We ran r2SCAN+rVV10 on C$_{6}$H$_{5}$O$_{2}$N (P-1, triclinic) and found that its n(N 2p) per atom summed over filled states is 3.6 and its mean energy of the filled nitrogen 2p states measured from the valence band edge is -3.86 eV. We ran r²SCAN on ZrO$_{2}$ (Pbca, orthorhombic) and found that its V$_{zz}$(Zr) is 6.07 ×10²¹ V/m², its electric field gradient asymmetry η at the zirconium nucleus is 0.70, its Zr quadrupolar coupling magnitude is 25.8 MHz and its highest-frequency Zr NQR line is 7.18 MHz. When MgTiCu$_{4}$ (P4/mmm, tetragonal) is calculated with r²SCAN, the Ti 3d partial density of states at the Fermi level per eV per Ti atom is 1.20 and the Cu 3d partial density of states at the Fermi level per eV per Cu atom is 0.081. When α-As$_{2}$Se$_{3}$ (+2.25% biaxial strain in the (010) plane, other dimensions held) is calculated with r2SCAN+D3(BJ) (remark: without LO-TO splitting), the highest optical phonon frequency at Γ is 282 cm^-1. We ran r²SCAN on CsPbF$_{3}$ (R3c, rhombohedral) (remark: signs depend on the cell's orientation) and found that its electronic contribution to the electro-optic coefficient r51 is -0.20 pm/V, its electronic contribution to the electro-optic coefficient r22 is 0.15 pm/V, its electronic contribution to the electro-optic coefficient r13 is -0.20 pm/V and its electronic contribution to the electro-optic coefficient r33 is -0.86 pm/V. We ran SevenNet-l3i5 (machine-learned potential) on Fe$_{5}$PdNi$_{6}$ (Immm, orthorhombic) and found that its incompressibility is 192 GPa. We ran r2SCAN+U on Sr$_{2}$NiO$_{4}$ (Fd-3m, cubic) and found that its magnetization M is 0.57 Bohr magnetons per atom. We ran r²SCAN on Cu$_{3}$PS$_{4}$ (I-42m, tetragonal) and found that its G-modulus is 37.5 GPa, its Young's modulus is 98.5 GPa, its Poisson's ratio is 0.31, its density ρ is 4.23 g/cm3, its B is 88.6 GPa and its universal elastic anisotropy index is 0.75.